We ran a learned potential, quasi-harmonic to first order, at constant pressure, without any electrons' part, on a structure that the potential relaxed and DFT didn't on the La-Pd compound LaPd3 in Pm-3m and found that its MLIP-predicted specific heat at constant pressure at 300 K is 99.6 J/(mol K).

When nickel titanium telluride (NiTiTe2) in Pmna is calculated with r²SCAN+rVV10, the E_hull is 0.0 meV atom⁻¹, the cohesive energy per atom is 4.38 eV atom⁻¹, the total DOS at the Fermi energy is 0.23 per eV per atom, the γ_bare is 2.20 mJ/(mol K²), the D_calc is 6.62 g cm⁻³ and the formation energy E_f calculated with spin–orbit coupling (SOC) is -0.665 eV atom⁻¹.

We ran r2SCAN on LaCo4Sb12 in Im-3 and found that its E_hull is 77 meV atom⁻¹, its cohesive energy per atom is 3.37 eV atom⁻¹, its total DOS at the Fermi energy is 0.36 per eV per atom, its γ_bare is 14.4 mJ/(mol K²), its D_calc is 7.88 g cm⁻³ and its formation energy E_f calculated with spin–orbit coupling (SOC) is -0.223 eV atom⁻¹.

When thallium titanium chloride (TlTi2Cl8) in P-1 is calculated with r²SCAN+U+rVV10, the E_hull is 132 meV atom⁻¹, the total DOS at the Fermi energy is 0.83 per eV per atom, the γ_bare is 21.7 mJ/(mol K²), the D_calc is 3.15 g cm⁻³ and the formation energy E_f calculated with spin–orbit coupling (SOC) is -1.569 eV atom⁻¹.

When Sc5Cu in C2/m is calculated with r2SCAN, the E_hull is 75 meV atom⁻¹, the cohesive energy per atom is 4.03 eV atom⁻¹, the total DOS at the Fermi energy is 0.98 per eV per atom, the γ_bare is 13.86 mJ/(mol K²) and the D_calc is 3.56 g cm⁻³.

When the W-Mo-Ni compound WMoNi4 in Pmmm is calculated with r2SCAN, the E_hull is 19 meV atom⁻¹, the cohesive energy per atom is 5.41 eV atom⁻¹, the total DOS at the Fermi energy is 0.63 per eV per atom, the γ_bare is 8.94 mJ/(mol K²), the D_calc is 11.8 g cm⁻³ and the formation energy E_f calculated with spin–orbit coupling (SOC) is -0.033 eV atom⁻¹.

We ran r²SCAN+rVV10 on CuAu-ordered Ga2SbAs in P-4m2 and found that its molar heat capacity at constant volume at 50 K is 31.6 J/(mol K), its molar heat capacity at constant volume at 100 K is 63.6 J/(mol K), its molar heat capacity at constant volume at 200 K is 87.6 J/(mol K), its molar heat capacity at constant volume at 298 K is 94.0 J/(mol K), its molar heat capacity at constant volume at 600 K is 98.4 J/(mol K) and its molar heat capacity at constant volume at 1000 K is 99.2 J/(mol K).

When strontium titanium niobium oxide (Sr2TiNbO6) in I4/m (uniaxial strain ε = +3% along [110]) is calculated with PBEsol+DMFT, the electronic specific-heat coefficient γ is 8.07 mJ/(mol K²).